DFT results

## β-Ge3N4 in P63/m
HSE06 hybrid DFT results
unit cell volume: 171.5 Å³
number of formula units Z: 2

## K3In2AlTe6 in I4/mcm
r2SCAN+rVV10 results
cell volume (48 atoms): 1595 Å³

## LaMnN2 in C2
r2SCAN meta-GGA results
conventional cell volume (Z = 6): 356.2 Å³
volume per atom: 14.84 Å³

## ordered HgSe0.4Te0.6 in I-4m2
PET-OMAD-S (machine-learned potential) results
cell volume V: 645.5 Å³
number of atoms in the cell: 20

## Ag3Zn3Al2 in C2/m
r2SCAN meta-GGA results
conventional cell volume: 255.5 Å³
number of atoms in the cell: 16

## B2 ScAg in Pm-3m
DFT-LDA results
cell volume V: 37.20 Å³
number of formula units Z: 1
volume per atom: 18.60 Å³

## strontium in Fm-3m
DFT-LDA results
unit cell volume (4 atoms): 194.2 Å³

## LuScF6 in Fm-3m
r2SCAN0 results
volume of the unit cell (Z = 4): 566.4 Å³

## Ta5Re3 in P4/mmm
PET-OMat-S (machine-learned potential) results
cell volume V (8 atoms): 135.0 Å³

## SnSi3CGe3 in P3m1
HSE06 hybrid DFT results
unit cell volume (Z = 1): 159.0 Å³
volume per atom: 19.87 Å³

## Ba3Sb2O in Cmcm
r2SCAN+rVV10 results
unit cell volume (24 atoms): 809.0 Å³

## SmCu2In in Fm-3m
SevenNet-0 (machine-learned potential) results
remark: not the ground state
unit-cell volume (Z = 4): 305.0 Å³

## Rb3MoO3F3 in R3
r2SCAN meta-GGA results
volume of the conventional unit cell (hexagonal axes): 569.3 Å³
number of atoms in the cell: 30
volume per atom: 18.98 Å³

## HfWO5 in Pmn21
DFT (PBE) results
volume of the unit cell: 200.3 Å³
number of atoms in the cell: 14
volume per atom: 14.31 Å³

## Hf3CN2 in Immm
HSE06 hybrid DFT results
conventional cell volume: 142.5 Å³
number of atoms in the cell: 12

## LuThSe4 in P4mm
optB86b-vdW results
volume of the unit cell: 141.7 Å³
number of formula units Z: 1